Simulation summary

| Compound | Symmetry | Functional | Remark | Net magnetic moment [μB per formula unit] |
|---|---|---|---|---|
| BrGdH | R-3m | r²SCAN+rVV10 | - | 0.00 |
| MnCoPdNi | Pmm2 | WC | another spin order may be lower | 6.28 |
| AlBe2LiTe4 | Pc | DFT-r2SCAN | - | 0.00 |
| V4AlSn | Cmmm | DFT-r2SCAN | - | 0.00 |
| MoO6V2 | P4_2/mnm | DFT-PBEsol | - | 0.24 |
| AlCdIrS4 | Imma | DFT-PBE | - | 0.00 |
| lithium disulfide (Li2S2) | I4/mcm | DFT-HSE06 | - | 0.00 |
| CoNb | Pm-3m | DFT-PBEsol | - | 1.69 |
| CsIr4LiSi4 | P4/mmm | DFT-PBE | - | 0.00 |
| FeO5PV | C2/c | r²SCAN+U | - | 2.0 |
| AgBe15Ge16P32 | P-4 | DFT-r2SCAN | - | 0.00 |
| SrCa3Al4Si4 | P-6m2 | DFT-r2SCAN | - | 0.00 |